At the r²SCAN level, monoclinic Cu₃Ta₄O₁₂ (#12) shows a largest atomic moment of 0.30 μB, a magnetisation of 0.00 T and a lead of parallel spins over the best other order of -3 meV per magnetic atom.

At the HSE level, trigonal MgMnTeO₆ (#163) shows a largest atomic moment of 2.58 μB, a magnetisation of 0.00 T and a lead of parallel spins over the best other order of -3 meV per magnetic atom.

According to r²SCAN, Ba4Sc3O10 (I4/mmm) (remark: the magnetic order is undecided) has a largest atomic moment of 0.34 μB, a magnetisation of 0.13 T, a size of the spin polarisation at Fermi level of 100 % and a lead of parallel spins over the best other order of 4 meV per magnetic atom.

According to r²SCAN, tetragonal Nb₂VO₃ (#123) has a largest atomic moment of 1.29 μB, a magnetisation of 0.00 T, a size of the spin polarisation at Fermi level of 0.00 % and a lead of parallel spins over the best other order of -5 meV per magnetic atom.

At the HSE level, monoclinic Y₂FeMoO₆ (#14) shows a largest atomic moment of 3.39 μB, a magnetisation of 0.20 T and a lead of parallel spins over the best other order of -45 meV per magnetic atom.

According to r²SCAN, LiCo5Mn6Si12N24 (P1) has a largest atomic moment of 3.80 μB, a magnetisation of 0.33 T, a size of the spin polarisation at Fermi level of 100 % and a lead of parallel spins over the best other order of -189 meV per magnetic atom.

At the r²SCAN level, monoclinic Sc₂Ta₂N (#12) (remark: the magnetic order is undecided) shows a largest atomic moment of 0.50 μB, a magnetisation of 0.00 T, a size of the spin polarisation at Fermi level of 0.00 % and a lead of parallel spins over the best other order of -3 meV per magnetic atom.

According to HSE, (O2)Te16O32F30 (P1) (remark: the magnetic order is undecided) has a largest atomic moment of 0.56 μB and a magnetisation of 0.02 T.